Within DFT (r2SCAN), Ni6As7 in P-6m2 is found to have a unit cell volume (Z = 1) of 194.1 Å³. Na2LaBiS4 in C2 was studied in HSE06+D3, where its conventional cell volume equals 373.0 Å³ and its number of formula units Z equals 2. TiSi4TaC6 in P3m1, no. 156 was studied in DFT (r2SCAN), where its cell volume equals 137.3 Å³ and its number of formula units Z equals 1. CsLaCl4 in R-3m, no. 166 was studied in WC, where its unit-cell volume (hexagonal axes, Z = 3) equals 586.3 Å³ and its volume per atom equals 32.57 Å³. Within DFT (LDA), ZrTiS4 in P2/m is found to have a unit-cell volume of 114.4 Å³, a number of atoms in the cell of 6 and a volume per atom of 19.07 Å³. HfZrO4 in I-4m2 was studied in DFT (LDA), where its unit-cell volume (12 atoms) equals 164.8 Å³. Within DFT-PBEsol, L12 LaPd3 in Pm-3m, no. 221 is found to have a cell volume V of 71.51 Å³, a number of atoms in the cell of 4 and a volume per atom of 17.88 Å³. TiNbGaGe3 in C2, no. 5 was studied in DFT (r2SCAN), where its cell volume V (Z = 2) equals 192.6 Å³. Within PET-MAD-S 1.6 (machine-learned potential), Ag2AuAsCl6 in Fm-3m, no. 225 is found to have a volume of the conventional unit cell of 1003 Å³ and a number of formula units Z of 4. Within DFT-PBEsol, In2Al3As5 in R-3m, no. 166 is found to have a unit-cell volume (hexagonal axes) of 596.6 Å³, a number of formula units Z of 3 and a volume per atom of 19.89 Å³. FrBa2Nb3O10 in P4/mmm, no. 123 was studied in DFT (r2SCAN), where its unit cell volume equals 251.8 Å³ and its number of formula units Z equals 1. Within PBE+U, Na4GdSn6 in P6_3/mmc, no. 194 is found to have a unit-cell volume (Z = 2) of 636.2 Å³ and a volume per atom of 28.92 Å³. Within r²SCAN+U, SrCaMn2O6 in P-6m2, no. 187 is found to have a unit cell volume of 119.0 Å³ and a number of atoms in the cell of 10. PtPdAgMg in Pmmm, no. 47 was studied in SCAN, where its volume of the conventional unit cell equals 61.61 Å³ and its number of atoms in the cell equals 4. PbGe11 in P3m1, no. 156 was studied in DFT-PBE, where its unit cell volume equals 303.8 Å³ and its number of formula units Z equals 1. Li4PbRhO6 in C2, no. 5 was studied in DFT (r2SCAN), where its volume of the unit cell equals 242.4 Å³ and its number of formula units Z equals 2. Within DFT (r2SCAN), LiBSe2 in I-42d, no. 122 is found to have a cell volume (Z = 4) of 284.5 Å³. NiCuSb2 in P-3m1, no. 164 was studied in DFT (LDA), where its volume of the conventional unit cell (4 atoms) equals 70.44 Å³. Within MACE-MPA-0 (machine-learned potential), Zr2PdCu in P4/mmm, no. 123 is found to have a unit cell volume of 72.81 Å³ and a number of formula units Z of 1. Within PBEsol+D3, Rb6Au4BrCl in I4/mmm, no. 139 is found to have a volume of the unit cell of 700.5 Å³ and a number of atoms in the cell of 24. NaTl-type LiCd was studied in DFT (r2SCAN), where its unit-cell volume (Z = 8) equals 296.5 Å³ and its volume per atom equals 18.53 Å³. Be2CdZn2Te5 in R3m, no. 160 was studied in optB88-vdW, where its cell volume V (hexagonal axes, 30 atoms) equals 835.0 Å³. MoOCl2 in C2/m, no. 12 was studied in revPBE (remark: it relaxed far from the starting structure), where its volume of the conventional unit cell equals 426.9 Å³, its number of formula units Z equals 4 and its volume per atom equals 26.68 Å³. Ca4Pt in Pm-3m, no. 221 was studied in hybrid DFT (HSE06), where its cell volume V (Z = 1) equals 184.8 Å³.